{"formula": "ScNiC2 (scandium nickel carbide)", "sg": "Amm2", "xc": "DFT (r2SCAN)", "unit-cell volume (Z = 2) [Å³]": 84.56, "volume per atom [Å³]": 10.57}
{"formula": "Ni3Ge (nickel germanide)", "sg": "I4/mmm", "xc": "PET-OMat-S (machine-learned potential)", "unit-cell volume [Å³]": 91.05, "number of formula units Z": 2, "volume per atom [Å³]": 11.38}
{"formula": "LuPdAl", "sg": "P-62m", "xc": "DFT (PBEsol)", "unit-cell volume (9 atoms) [Å³]": 166.9}
{"formula": "antiperovskite Ti3AlC", "xc": "DFT (r2SCAN)", "unit-cell volume [Å³]": 72.51, "number of formula units Z": 1, "volume per atom [Å³]": 14.50}
{"formula": "Cu2GaZn3", "sg": "P-4m2", "xc": "DFT (r2SCAN)", "unit-cell volume [Å³]": 92.43, "number of atoms in the cell": 6}
{"formula": "TaWC", "sg": "P3m1", "xc": "DFT (r2SCAN)", "unit-cell volume (Z = 1) [Å³]": 39.27}
{"formula": "In4SSe5", "sg": "C2/m", "xc": "PET-MAD-S 1.6 (machine-learned potential)", "unit-cell volume (20 atoms) [Å³]": 511.0}
{"formula": "BeZn4STe4", "sg": "I-4", "xc": "DFT (PBEsol)", "unit-cell volume (Z = 2) [Å³]": 494.6, "volume per atom [Å³]": 24.73}
{"formula": "InBr (indium bromide)", "sg": "Fm-3m", "xc": "hybrid DFT (HSE06)", "unit-cell volume [Å³]": 300.6, "number of formula units Z": 4}
{"formula": "VWAs8", "sg": "C2", "xc": "SevenNet-0 (machine-learned potential)", "unit-cell volume (20 atoms) [Å³]": 400.3}
{"formula": "Au6Sn12Ge (gold tin germanide)", "sg": "R-3", "xc": "DFT (r2SCAN)", "unit-cell volume (hexagonal axes, Z = 3) [Å³]": 1504}
{"formula": "stannite Ag2ZnSiSe4", "sg": "I-42m", "xc": "DFT (r2SCAN)", "unit-cell volume (Z = 2) [Å³]": 386.2}
{"formula": "RuNiSi2 (ruthenium nickel silicide)", "sg": "P4/mmm", "xc": "SCAN", "unit-cell volume (4 atoms) [Å³]": 46.04}
{"formula": "CaSnF6 (calcium tin fluoride)", "sg": "Fm-3m", "xc": "hybrid DFT (HSE06)", "unit-cell volume [Å³]": 603.2, "number of formula units Z": 4}
{"formula": "Cs2Hg2Se3 (cesium mercury selenide)", "sg": "C2/m", "xc": "DFT (r2SCAN)", "unit-cell volume [Å³]": 506.3, "number of atoms in the cell": 14, "volume per atom [Å³]": 36.16}
{"formula": "intermetallic V2FePt", "sg": "P4/mmm", "xc": "DFT (r2SCAN)", "unit-cell volume (4 atoms) [Å³]": 54.76}